Simulation summary

Calculations on YCuOSe in P4/nmm, no. 129 with r2SCAN meta-GGA yield a mh* (Fröhlich model) of 1.1 m₀ and a Fröhlich-model mass m* of conduction electrons of 0.28 m₀.